Computed values

crystal; symmetry; theory; result
Co2RuTa; P4/mmm, No. 123; r2SCAN+rVV10; "unit cell volume 50.27 Å³; number of atoms in the cell 4"
Pd2Co; Immm, No. 71; r2SCAN; "unit cell volume 83.22 Å³; number of atoms in the cell 6"
A15 HgTi3; -; CHGNet 0.3.0 (machine-learned potential); "unit cell volume 142.5 Å³; number of formula units Z 2"
In3AlAsP2Sb; Ima2; r2SCAN; "unit cell volume 870.7 Å³; number of formula units Z 4; volume per atom 27.21 Å³"
AgBO2; I-42d, No. 122; r2SCAN; "unit cell volume 147.5 Å³; number of formula units Z 4"
NbTaC; Fmmm, No. 69; r2SCAN+SOC; "unit cell volume (Z = 8) 311.1 Å³; volume per atom 12.96 Å³"
NbLi2KO4; I-42m, No. 121; r2SCAN; "unit cell volume (Z = 2) 212.2 Å³; volume per atom 13.26 Å³"
Cu5Pt7; C2/m, No. 12; r2SCAN+rVV10; unit cell volume (Z = 2) 329.8 Å³
Mo2WNbTe8; Pmm2, No. 25; r2SCAN+rVV10; unit cell volume (Z = 1) 313.2 Å³
InAu4Ag2; Cm, No. 8; r2SCAN+SOC; unit cell volume (14 atoms) 249.5 Å³
MgHAsO4; Pm, No. 6; r2SCAN; "unit cell volume 60.34 Å³; number of atoms in the cell 7; volume per atom 8.620 Å³"
ZnTe; F-43m; PBE+D3(BJ); "unit cell volume 225.4 Å³; number of atoms in the cell 8; volume per atom 28.18 Å³"